DFT results

Task: estimate the G0W0@r²SCAN result for InK4Br4Cl (I4/m).
Answer: calculated excess of the least direct gap over the band gap by G0W0, before the exciton 0.02 eV

Task: estimate the G0W0@r²SCAN result for SnK2O3 (Pnma).
Answer: calculated excess of the least direct gap over the band gap by G0W0, before the exciton 0.00 eV